La2 Mg1 Ru2 [#15]; r²SCAN; electrons per atom (filled shells, La 5d) 2.3; band centre from the Fermi level (filled shells, La 5d) -2.10 eV; electrons per atom (filled shells, La 4f) 0.3; band centre from the Fermi level (filled shells, La 4f) -1.58 eV; electrons per atom (filled shells, Ru 4d) 7.5; band centre from the Fermi level (filled shells, Ru 4d) -1.91 eV